Computed values

According to r²SCAN+rVV10, GaP (110) [F4̄3m] deposited on Ba₂ZnBi₂ (011) [Ibam] has a work of separation (WoS) of 0.85 J/m², a minimum distance across the interface d_min of 2.32 angstrom and an interface dipole barrier of 0.95 eV.

At the r²SCAN+rVV10 level, Ta (110) [Im3̄m] deposited on Bi₁₂SiO₂₀ (110) [I23], coincidence cell 2 (remark: this method failed a lab check: work of separation) shows a work of separation (WoS) of 3.43 J/m².

According to r²SCAN+rVV10, R-3m Bi2Te3(0001) on R3m InSe(0001) has a work of separation (WoS) of 0.20 J/m², a minimum distance across the interface d_min of 3.59 angstrom and an interface dipole barrier of -0.01 eV.

According to r²SCAN+rVV10, BaZrO₃ (100) [Pm3̄m] deposited on CdSnAs₂ (100) [I4̄2d], coincidence cell 2 has a work of separation (WoS) of 0.452 J/m², a minimum distance across the interface d_min of 1.84 angstrom and an interface dipole barrier of -0.900 eV.

At the r²SCAN+rVV10 level, AlP (111)A [F4̄3m] deposited on HfSe₂ (0001) [P3̄m1] shows a work of separation (WoS) of 0.60 J/m², a minimum distance across the interface d_min of 2.61 angstrom and an interface dipole barrier of -0.46 eV.

At the r²SCAN+rVV10 level, WO₃ (001) [P4/nmm] deposited on ZnGeP₂ (100) [I4̄2d] shows a work of separation (WoS) of 0.71 J/m², a minimum distance across the interface d_min of 1.54 angstrom and an interface dipole barrier of 1.85 eV.

According to r²SCAN+rVV10, F-43m BeTe(110) on I-42d CdSiAs2(110) has an interfacial separation energy per unit area of 1.24 J/m², a closest atomic contact across the interface of 2.19 angstrom and an interface dipole potential step of 0.00 eV.

According to r²SCAN+rVV10, BaMoO₃ (110) [Pm3̄m] deposited on Ga₂O₃ (100) [C2/m] (remark: this method failed a lab check: work of separation) has a work of separation (WoS) of 0.86 J/m².

At the r²SCAN+rVV10 level, RbErO₂ (0001) [R3̄m] deposited on SnO₂ (101) [P4₂/mnm] shows a work of separation (WoS) of 0.623 J/m², a minimum distance across the interface d_min of 2.97 angstrom and an interface dipole barrier of -4.10 eV.

At the r²SCAN+rVV10 level, PdCoO₂ (011̄5) [R3̄m] deposited on Rh (111) [Fm3̄m] shows a work of separation (WoS) of 2.93 J/m², a minimum distance across the interface d_min of 2.12 angstrom and a Φ(film) − Φ(substrate) of -1.07 eV.

According to r²SCAN+rVV10, Pd (111) [Fm3̄m] deposited on Bi₂Te₃ (0001) [R3̄m] (remark: this method failed a lab check: work of separation) has a work of separation (WoS) of 1.94 J/m².

According to r²SCAN+rVV10, Pm-3m NiAl(110) on Pnma HfSi(001) has a work of separation (WoS) of 2.63 J/m², a minimum distance across the interface d_min of 2.24 angstrom and a Φ(film) − Φ(substrate) of 1.08 eV.

At the r²SCAN+rVV10 level, Pa (110) [I4/mmm] deposited on Sb (0001) [R3̄m] shows a work of separation (WoS) of 1.47 J/m², a minimum distance across the interface d_min of 3.02 angstrom and a Φ(film) − Φ(substrate) of -0.66 eV.

According to r²SCAN+rVV10, Im-3m Nb(100) on Pna21 ZnGeN2(010) (remark: this method failed a lab check: work of separation) has a work of separation (WoS) of 3.28 J/m².

At the r²SCAN+rVV10 level, Cm InGa3N4(010) [wurtzite (11-20)] on R-3 La4Ti3O12(10-14) shows a work of separation (WoS) of 1.69 J/m², a minimum distance across the interface d_min of 1.91 angstrom and an interface dipole barrier of 1.49 eV.

At the r²SCAN+rVV10 level, P63/mmc NiAs(10-11) on Pnma NiSi(001) shows a work of separation (WoS) of 2.97 J/m², a minimum distance across the interface d_min of 2.23 angstrom and a Φ(film) − Φ(substrate) of 0.00546 eV.

At the r²SCAN+rVV10 level, ScNbO₄ (110) [P2/c] deposited on Li₂Se (110) [Fm3̄m] shows a work of separation (WoS) of 0.648 J/m², a minimum distance across the interface d_min of 1.94 angstrom and an interface dipole barrier of -0.146 eV.

At the r²SCAN+rVV10 level, Ta₂N (0001) [P3̄1m] deposited on Na₂Se (111) [Fm3̄m] (remark: this method failed a lab check: work of separation) shows a work of separation (WoS) of 0.737 J/m².

According to r²SCAN+rVV10, F-43m GaP(110) on R3c BiFeO3(11-20) has a work of separation (WoS) of 1.49 J/m², a minimum distance across the interface d_min of 1.87 angstrom and an interface dipole barrier of 0.302 eV.

According to r²SCAN+rVV10, KI (110) [Fm3̄m] deposited on In₂O₃ (110) [Ia3̄] has a work of separation (WoS) of 0.59 J/m², a minimum distance across the interface d_min of 2.74 angstrom and an interface dipole barrier of -0.56 eV.

At the r²SCAN+rVV10 level, Sr₂B₂O₅ (101) [P2₁/c] deposited on Ta₃N₅ (001) [Cmcm] shows a work of separation (WoS) of 1.76 J/m², a minimum distance across the interface d_min of 2.11 angstrom and an interface dipole barrier of -3.22 eV.

According to r²SCAN+rVV10, Fe₃Si (110) [Fm3̄m] deposited on Sb₂S₃ (100) [Pnma] (remark: this method failed a lab check: work of separation) has a work of separation (WoS) of 1.91 J/m².

According to r²SCAN+rVV10, LiOH (001) [P4/nmm] deposited on Ca₃BiN (100) [Pm3̄m] has a work of separation (WoS) of 1.13 J/m², a minimum distance across the interface d_min of 1.02 angstrom and an interface dipole barrier of -1.19 eV.

According to r²SCAN+rVV10, CuAl₂ (110) [I4/mcm] deposited on Fe₂B (211) [I4/mcm] has a work of separation (WoS) of 3.08 J/m², a minimum distance across the interface d_min of 2.24 angstrom and a Φ(film) − Φ(substrate) of -0.24 eV.